{"formula": "BaZnIn2Al", "sg": "I-4m2, no. 119", "xc": "r2SCAN meta-GGA", "magnitude of the Zn quadrupole coupling constant [MHz]": 10.4, "highest-frequency Zn NQR line [MHz]": 3.13, "In-site Vzz [×10²¹ V/m²]": -2.46, "EFG asymmetry parameter η at the In site": 0.16, "magnitude of the In quadrupole coupling constant [MHz]": 46.0, "highest-frequency In NQR line [MHz]": 7.65}
{"formula": "ZrSb", "sg": "P6_3/mmc, no. 194", "xc": "r2SCAN+rVV10", "magnitude of the Sb quadrupole coupling constant [MHz]": 37.3, "highest-frequency Sb NQR line [MHz]": 11.2}
{"formula": "HfTiN2", "sg": "I4_1/amd, no. 141", "xc": "r2SCAN meta-GGA", "magnitude of the Ti quadrupole coupling constant [MHz]": 4.75, "highest-frequency Ti NQR line [MHz]": 1.02, "N-site Vzz [×10²¹ V/m²]": 1.13, "EFG asymmetry parameter η at the N site": 0.80, "magnitude of the N quadrupole coupling constant [MHz]": 0.559, "highest-frequency N NQR line [MHz]": 0.531}
{"formula": "Ba6Bi2IBr3", "sg": "C2/m, no. 12", "xc": "r2SCAN+rVV10", "magnitude of the I quadrupole coupling constant [MHz]": 96.0, "highest-frequency I NQR line [MHz]": 26.6}
{"formula": "La2NiZn3Ge4", "sg": "P-4m2", "xc": "r2SCAN meta-GGA", "magnitude of the Ni quadrupole coupling constant [MHz]": 2.55, "highest-frequency Ni NQR line [MHz]": 1.28}
{"formula": "Sc2HfRh3Si3", "sg": "Amm2", "xc": "r2SCAN meta-GGA", "magnitude of the Hf quadrupole coupling constant [MHz]": 222, "highest-frequency Hf NQR line [MHz]": 47.5}
{"formula": "RbMoO3(IO3) (rubidium molybdenyl iodate)", "sg": "Pna2_1, no. 33", "xc": "r2SCAN meta-GGA", "magnitude of the Mo quadrupole coupling constant [MHz]": 4.23, "highest-frequency Mo NQR line [MHz]": 1.24, "I-site Vzz [×10²¹ V/m²]": -53.8, "EFG asymmetry parameter η at the I site": 0.07, "magnitude of the I quadrupole coupling constant [MHz]": 895, "highest-frequency I NQR line [MHz]": 268}
{"formula": "Sc2Co3Cu", "sg": "R-3m, no. 166", "xc": "r2SCAN meta-GGA", "magnitude of the Co quadrupole coupling constant [MHz]": 16.3, "highest-frequency Co NQR line [MHz]": 3.44, "Cu-site Vzz [×10²¹ V/m²]": -6.11, "EFG asymmetry parameter η at the Cu site": 0.00, "magnitude of the Cu quadrupole coupling constant [MHz]": 32.5, "highest-frequency Cu NQR line [MHz]": 16.3}
{"formula": "CoNiPt6", "sg": "P4/mmm, no. 123", "xc": "r2SCAN meta-GGA", "magnitude of the Ni quadrupole coupling constant [MHz]": 28.6, "highest-frequency Ni NQR line [MHz]": 14.3}
{"formula": "MnHf3Te8", "sg": "R-3m, no. 166", "xc": "r2SCAN+rVV10", "magnitude of the Hf quadrupole coupling constant [MHz]": 761, "highest-frequency Hf NQR line [MHz]": 161}
{"formula": "K2Cu2PdCl6", "sg": "C2/m", "xc": "r2SCAN+rVV10", "magnitude of the Cu quadrupole coupling constant [MHz]": 55.3, "highest-frequency Cu NQR line [MHz]": 27.9}
{"formula": "CsRbCa2As2", "sg": "P4mm", "xc": "r2SCAN+rVV10", "magnitude of the Rb quadrupole coupling constant [MHz]": 5.36, "highest-frequency Rb NQR line [MHz]": 2.68, "Ca-site Vzz [×10²¹ V/m²]": 2.22, "EFG asymmetry parameter η at the Ca site": 0.06, "magnitude of the Ca quadrupole coupling constant [MHz]": 2.19, "highest-frequency Ca NQR line [MHz]": 0.469}
{"formula": "C2H8AgAsF6N2", "sg": "Pnma, no. 62", "xc": "r2SCAN+rVV10", "magnitude of the As quadrupole coupling constant [MHz]": 6.28, "highest-frequency As NQR line [MHz]": 3.14, "N-site Vzz [×10²¹ V/m²]": -5.99, "EFG asymmetry parameter η at the N site": 0.43, "magnitude of the N quadrupole coupling constant [MHz]": 2.96, "highest-frequency N NQR line [MHz]": 2.54}
{"formula": "TiNbPd", "sg": "P-3m1, no. 164", "xc": "r2SCAN meta-GGA", "magnitude of the Nb quadrupole coupling constant [MHz]": 45.2, "highest-frequency Nb NQR line [MHz]": 7.54, "Pd-site Vzz [×10²¹ V/m²]": -0.09, "EFG asymmetry parameter η at the Pd site": 0.00, "magnitude of the Pd quadrupole coupling constant [MHz]": 1.36, "highest-frequency Pd NQR line [MHz]": 0.408}
{"formula": "Sr2ZnCoO2S2", "sg": "P3m1, no. 156", "xc": "r2SCAN meta-GGA", "magnitude of the Co quadrupole coupling constant [MHz]": 28.8, "highest-frequency Co NQR line [MHz]": 6.11}
{"formula": "SrLaCuGaO5", "sg": "Cc, no. 9", "xc": "r2SCAN+U", "magnitude of the La quadrupole coupling constant [MHz]": 56.8, "highest-frequency La NQR line [MHz]": 12.0, "Cu-site Vzz [×10²¹ V/m²]": -11.6, "EFG asymmetry parameter η at the Cu site": 0.11, "magnitude of the Cu quadrupole coupling constant [MHz]": 62.0, "highest-frequency Cu NQR line [MHz]": 31.0}
{"formula": "Cs2SrCu2I6", "sg": "C2/m, no. 12", "xc": "r2SCAN+rVV10", "magnitude of the Sr quadrupole coupling constant [MHz]": 10.6, "highest-frequency Sr NQR line [MHz]": 1.69, "Cu-site Vzz [×10²¹ V/m²]": 9.00, "EFG asymmetry parameter η at the Cu site": 0.03, "magnitude of the Cu quadrupole coupling constant [MHz]": 47.9, "highest-frequency Cu NQR line [MHz]": 24.0}
{"formula": "Rh2CuInB", "sg": "P4/mmm, no. 123", "xc": "r2SCAN meta-GGA", "magnitude of the B quadrupole coupling constant [MHz]": 0.720, "highest-frequency B NQR line [MHz]": 0.360}
{"formula": "Ba2PrSbO6", "sg": "R-3, no. 148", "xc": "r2SCAN meta-GGA", "magnitude of the Sb quadrupole coupling constant [MHz]": 2.71, "highest-frequency Sb NQR line [MHz]": 0.812, "O-site Vzz [×10²¹ V/m²]": 6.28, "EFG asymmetry parameter η at the O site": 0.14, "magnitude of the O quadrupole coupling constant [MHz]": 3.89, "highest-frequency O NQR line [MHz]": 1.16}
{"formula": "MgIrZnSi", "sg": "P-6m2, no. 187", "xc": "r2SCAN meta-GGA", "magnitude of the Zn quadrupole coupling constant [MHz]": 2.92, "highest-frequency Zn NQR line [MHz]": 0.876}
{"formula": "Li2ThCl8", "sg": "C2/m, no. 12", "xc": "r2SCAN+rVV10", "magnitude of the Th quadrupole coupling constant [MHz]": 1661, "highest-frequency Th NQR line [MHz]": 495}
{"formula": "Ce3ScHf2P6", "sg": "C2/m", "xc": "r2SCAN meta-GGA", "magnitude of the Hf quadrupole coupling constant [MHz]": 218, "highest-frequency Hf NQR line [MHz]": 46.7}
{"formula": "Pt6InGe", "sg": "P4/mmm, no. 123", "xc": "r2SCAN meta-GGA", "magnitude of the Ge quadrupole coupling constant [MHz]": 5.68, "highest-frequency Ge NQR line [MHz]": 0.946}
{"formula": "RbCd4As2P", "sg": "R-3m", "xc": "r2SCAN+rVV10", "magnitude of the As quadrupole coupling constant [MHz]": 28.1, "highest-frequency As NQR line [MHz]": 14.1, "P-site Vzz [×10²¹ V/m²]": -3.64, "EFG asymmetry parameter η at the P site": 0.00}